normal spinel MgAl2O4, Bi_{Mg}, 1-in-8 replacement
functional: PBEsol
cell spin magnetic moment: 0.926 μ_B
largest single-site spin moment (m_max): 0.107 μ_B

Ti3Ir3Ge2Si (P-62m)
functional: r2SCAN
mean Bader charge on titanium atoms: 1.49 e
mean Bader charge on iridium atoms: -1.37 e
mean Bader charge on germanium atoms: -0.57 e
mean Bader charge on silicon atoms: 0.78 e

PtAg4 (I4/m)
functional: r2SCAN
root-mean-square band velocity at EF: 10.32 10⁵ m/s
ħω_p,a: 6.70 eV
plasma frequency for light polarized along b: 6.70 eV
unscreened plasma frequency along c: 6.39 eV

Ca2ZnGa3Al4 (P-4m2)
functional: r2SCAN
lattice parameter a: 4.247 Å
c: 10.94 Å

WPd2Ag (P4/mmm)
functional: EAM (force field)
VRH shear modulus G: 32.99 GPa
Hill-averaged Young's modulus: 91.09 GPa
elastic stiffness coefficient c11: 204.4 GPa
elastic stiffness coefficient c12: 74.34 GPa
elastic stiffness coefficient c13: 109.3 GPa
elastic stiffness coefficient c33: 153.1 GPa

Mn2FeNiN (P4/mmm)
functional: r2SCAN
V/N: 12 Å³/atom

TiAg4 (I4/m)
functional: r2SCAN
bulk modulus K: 111 GPa

ScHfZr2N4 (P2/m)
functional: PBEsol
ΔHf: -2.0 eV atom⁻¹